DFT results

With DFT-r2SCAN, we obtain for SrLa₂SnO₆ in R-3 a K_0 of 99 GPa.
Calculations on Al_Zn in Zn₃BeO₄ in Pmn2₁ (Wyckoff site 4b, x = 0.25, y = 0.33, z = 0.5, growth conditions minimizing the defect formation energy) with r²SCAN with HSE06 band edges (remark: further charges may be stable) yield a formation energy at the VBM for charge state +1 of -2.49 eV and a formation energy at the VBM for charge state 0 of 0.94 eV.
With DFT-r2SCAN, we obtain for a (110)-oriented ordered Mg₀.₅Hg₀.₅SiAs₂ surface in I-4 (outermost layer As, subsurface MgSi, from the bulk band edges) a valence band maximum below the vacuum level of 5.13 eV.
Calculations on the (10-12) surface of PrAgPb in P63mc (ending in half a plane of Ag over Pb and 2 Pr and, on the other side, ending in half a plane of Ag over Pb) with DFT-r2SCAN yield a mean surface excess energy per unit area of 0.96 J/m^2 and an average of the principal surface stresses (mean of both faces, tension positive) of 0.7 N/m.
With DFT-r2SCAN, we obtain for NbNiPt₅ in P4/mmm a calculated band-gap energy of 0.00 eV.
Calculations on amorphous Zn52Ga38Si10 oxide with r²SCAN+rVV10 (remark: a learned potential made the glass) yield a harmonic specific heat at 500 K of 0.602 kJ/(kg K) and a harmonic specific heat at 600 K of 0.623 kJ/(kg K).
With DFT-r2SCAN, we obtain for NbPdB in Cmcm an average Bader volume of Nb of 12.1 Å³, an average Bader volume of Pd of 16.5 Å³ and an average Bader volume of B of 8.8 Å³.
With DFT-r2SCAN, we obtain for Fr₂SnCl₄ in I4/mmm (remark: without LO-TO splitting) a highest optical phonon frequency at Γ of 186 cm-1.